We ran r²SCAN+D4, with independent particles on Sc2C [P-3m1] and found that its 193 nm k value of the film is 1.78 and its 193 nm refractive index (RI) of the film is 1.87.
When La3HfBi5(10-10) surface [P6_3/mcm] (La termination above Bi) is calculated with r²SCAN+rVV10, the mean tensile surface stress (τ11 + τ22)/2 is 0.5 N/m.